compound  space group  functional  300 K effective density of valence-band states N$_{V}$ [cm^-3]  splitting between the top valence band and the next same-spin band [eV]  absolute VBM↑–VBM↓ separation [eV]
BaSrCo2O6  P-6m2  r2SCAN+U  1.8e+20  0.26  0.25